Computed values

Compound	Space group	Method	Result
Ti6CoPt	I4/mmm	GGA-PBEsol	conventional cell volume (Z = 2) 242.6 Å³; volume per atom 15.16 Å³
Al5Cu4GaSc2	Cmmm, No. 65	r²SCAN	volume of the unit cell (24 atoms) 372.0 Å³